Calculated properties

VFeAl12 [Amm2]
functional: DFT (r2SCAN)
d ln μ/d ln V of the magnetic moment μ: 11.6
inverse volume compressibility: 105 GPa

In3Pd2Ti3 [#189]
functional: DFT (r2SCAN)
d ln μ/d ln V of the magnetic moment μ: 1.81
inverse volume compressibility: 119 GPa

V3Fe3C [Fd-3m]
functional: DFT (r2SCAN)
d ln μ/d ln V of the magnetic moment μ: 1.64
inverse volume compressibility: 192 GPa

RuMnBaAs2 [#119]
functional: DFT (r2SCAN)
d ln μ/d ln V of the magnetic moment μ: 1.15
inverse volume compressibility: 71.2 GPa

Ni6MnV [#123]
functional: DFT (r2SCAN)
d ln μ/d ln V of the magnetic moment μ: 1.33
inverse volume compressibility: 207 GPa

Pd9MnSb2 [#123]
functional: DFT (r2SCAN)
d ln μ/d ln V of the magnetic moment μ: 0.13
inverse volume compressibility: 162 GPa

ZnAuTi6 [#200]
functional: DFT (r2SCAN)
d ln μ/d ln V of the magnetic moment μ: 3.83
inverse volume compressibility: 128 GPa

Mg3ScY2 [#123]
functional: DFT (r2SCAN)
d ln μ/d ln V of the magnetic moment μ: 1.51
inverse volume compressibility: 46.3 GPa